{"formula": "Ti6CN5", "sg": "C2/m", "xc": "r2SCAN", "states at the Fermi level per eV per atom of its element (Ti 3d)": 0.58, "states at the Fermi level per eV per atom of its element (C 2p)": 0.068, "states at the Fermi level per eV per atom of its element (N 2p)": 0.096}
{"formula": "PdAu", "sg": "Pmma", "xc": "r2SCAN", "states at the Fermi level per eV per atom of its element (Pd 4d)": 0.82, "states at the Fermi level per eV per atom of its element (Au 5d)": 0.14}